DFT results

compound	symmetry	functional	hole Fröhlich mass [m_e]	Frohlich mass (electron) [m_e]
HgCdTe<sub>2</sub>	P-4m2, tetragonal	r2SCAN	0.34	0.031